Computed values

SiGe (Iba2, No. 45) by PET-OMAD-S (machine-learned potential) -> volume of the conventional unit cell 308.1 Å³, number of formula units Z 8, volume per atom 19.26 Å³
Y2PtIn (P4/mmm, No. 123) by r2SCAN -> unit-cell volume 95.70 Å³, number of formula units Z 1, volume per atom 23.93 Å³
HfSeS (P2/m, No. 10) by r²SCAN+rVV10 -> cell volume (Z = 6) 565.9 Å³, volume per atom 31.44 Å³
ordered Cd0.8Hg0.2Te (I-4m2, No. 119) by Stillinger-Weber (force field) -> volume of the conventional unit cell 678.5 Å³, number of atoms in the cell 20